Computed values

ThPd2H (space group I4/mmm)
functional: r²SCAN+rVV10
highest plasma frequency of any direction: 4.37 eV
difference between the highest and the lowest plasma frequency: 1.38 eV